HSE06 + SOC run on SrP3 (C2/m, monoclinic) finished: S_undoped(600 K) = -181 μV/K, S_undoped(900 K) = -144 μV/K
r²SCAN run on SrMgAu2Si2 (P-3m1, trigonal) finished: DOS at E_F with SOC = 0.34 per eV per atom
rVV10 run on C8H6N2O2S4 (P-1, triclinic), under 3 GPa pressure finished: conduction-band effective mass = 0.64 m0
r²SCAN+U run on LiCo2F6 (P42nm) finished: formation energy from the elements = -2.47 eV atom⁻¹
r²SCAN+rVV10 run on Cu(110) deposited on La2SiO5(100) finished: shortest nearest-neighbor distance across the interface = 2.13 Å, dipole potential step across the interface = 2.45 eV
r²SCAN run on ScTi2PdN (I4/mcm) finished: formation energy from the elements = -1.22 eV atom⁻¹
GGA-PBEsol run on BaIn2PbCl6 (R3, rhombohedral) finished: lowest zone-center optical phonon frequency (negative if imaginary) = 40.24 1/cm, one-third of the trace of the high-frequency dielectric tensor = 3.736, zero-frequency electronic refractive index (directional average) = 1.933, refractive index difference n_e − n_o = -0.035
r²SCAN+D3(BJ) run on Zr3TiF8 (R3m, rhombohedral) finished: volume per atom = 13.1 Å^3/atom
r²SCAN run on Sr12Lu23SbO48 (Cm, monoclinic) finished: formation energy from the elements = -3.52 eV atom⁻¹
r²SCAN run on La3Ag4Ga2 (C2/m, monoclinic) finished: average La Bader charge = 1.48 e, average Ag Bader charge = -0.81 e, average Ga Bader charge = -0.60 e
r²SCAN run on Ca5Au4Ga (P4/mmm, tetragonal) finished: principal component of the electric field gradient at the gallium site = -4.34 ×10²¹ V/m², EFG asymmetry parameter η at the Ga site = 0.00, abs(C_Q) for Ga = 18.0 MHz, highest Ga NQR frequency = 8.98 MHz
HSE run on NiTcF6 (R-3, rhombohedral) finished: maximum absolute site-projected moment within Ni spheres = 1.76 Bohr magnetons, maximum absolute site-projected moment within Tc spheres = 1.76 Bohr magnetons